Calculated properties

Calculations on MgSnO4H2 [C2/m] with r2SCAN+rVV10 yield a magnetic moment per formula unit of 0.00 μB.
Calculations on Sc2B2O5F2 [I-42m] with r²SCAN yield a magnetic moment per formula unit of 0.00 μB.
Calculations on Al2Pt4MnCr [P4/mmm] with GGA-PBEsol (remark: not the ground state) yield a magnetic moment per formula unit of 7.45 μB.
With r²SCAN, we obtain for PtIrRh [Cmcm] a magnetic moment per formula unit of 0.00 μB.
Calculations on Sn6Nb6Y [P6/mmm] with r²SCAN yield a magnetic moment per formula unit of 0.00 μB.
Calculations on orthorhombic yttrium orthoferrite [Pnma] with HSE yield a magnetic moment per formula unit of 0.00 μB.
Calculations on yttrium chromate(V) [I41/amd] with GAM yield a magnetic moment per formula unit of 1.00 μB.
Calculations on lithium tantalate [Pnma] with r2SCANh yield a magnetic moment per formula unit of 0.00 μB.
Calculations on TaTiN2 [P4/mmm] with r²SCAN yield a magnetic moment per formula unit of 0.00 μB.
Calculations on Cr2FeTe4 [Fd-3m] with r²SCAN (remark: another spin order may be lower) yield a magnetic moment per formula unit of 2.23 μB.
With rev-vdW-DF2, we obtain for V2SSeTe2 [P3m1] (remark: another spin order may be lower) a magnetic moment per formula unit of 1.68 μB.
With HSE, we obtain for Ag3SbO4 [P4122] a magnetic moment per formula unit of 0.00 μB.
Calculations on Bi12Rh4Sr [Im-3] with r2SCAN+rVV10 yield a magnetic moment per formula unit of 0.00 μB.
Calculations on SnCd2GeP4 [I-4] with r²SCAN yield a magnetic moment per formula unit of 0.00 μB.
Calculations on Cd4NiEu [Cmcm] with PBE+U (remark: another spin order may be lower) yield a magnetic moment per formula unit of 7.16 μB.
Calculations on Ca16BiAl23O52 [I-4] with r²SCAN yield a magnetic moment per formula unit of 0.00 μB.
With r²SCAN, we obtain for ScLuB8 [Cmmm] a magnetic moment per formula unit of 0.00 μB.
Calculations on gamma′-vanadium pentoxide [Pnma] with r²SCAN yield a magnetic moment per formula unit of 0.00 μB.
With GGA-PBE, we obtain for YbKF3 [Pnma] a magnetic moment per formula unit of 0.1 μB.
Calculations on strontium chromate [I41/a] with r²SCAN yield a magnetic moment per formula unit of 0.00 μB.
Calculations on Ag15Ta14O42 [P-1] with r²SCAN yield a magnetic moment per formula unit of 0.00 μB.
With r²SCAN, we obtain for Al5Au2Mg3 [P-1] a magnetic moment per formula unit of 0.00 μB.
Calculations on Pd2Ni3Sb6 [P3m1] with r²SCAN yield a magnetic moment per formula unit of 0.00 μB.
With r2SCAN0, we obtain for Li2CO3 [P63/mcm] a magnetic moment per formula unit of 0.00 μB.
Calculations on ThSm [R-3m] with r²SCAN (remark: 4f moments left out) yield a magnetic moment per formula unit of 0.00 μB.
With r2SCAN+rVV10, we obtain for TlSn2Br5 [I4/mcm] a magnetic moment per formula unit of 0.00 μB.
Calculations on Bi(IO3)(SeO4) [P21/c] with r2SCAN+rVV10 yield a magnetic moment per formula unit of 0.00 μB.
Calculations on NiSc2SbO6 [R-3] with r2SCAN+U+rVV10 yield a magnetic moment per formula unit of 0.00 μB.
Calculations on α-nickel(II) sulfide with revPBE (remark: in its own antiferromagnetic order) yield a magnetic moment per formula unit of 0.00 μB.
Calculations on NpY2O6 [Immm] with r2SCAN+rVV10 (remark: the magnetic order is undecided) yield a magnetic moment per formula unit of 1.00 μB.
Calculations on Ni6Pd3Fe2Mn [Pmm2] with GGA-PBE (remark: another spin order may be lower) yield a magnetic moment per formula unit of 14.22 μB.
Calculations on CoAcO3 [R-3c] with r²SCAN yield a magnetic moment per formula unit of 1.99 μB.